Calculated properties

| formula | space group | case | theory | isomer shift against CaSnO3 or SnO2 (Sn) [mm/s] | quadrupole splitting (Sn) [mm/s] | field gradient Vzz (Sn) [×10²¹ V/m²] | field gradient's asymmetry (Sn) |
|---|---|---|---|---|---|---|---|
| hexagonal Hf6IrSn2 | P-62m | recoil-free γ-ray resonance absorption by tin-119 | r²SCAN | 1.65 | -1.27 | 15.3 | 0.00 |
| trigonal Sr2Pd4InSn | P-3m1 | recoil-free γ-ray resonance absorption by tin-119 | r²SCAN | 1.64 | -1.50 | 18.1 | 0.00 |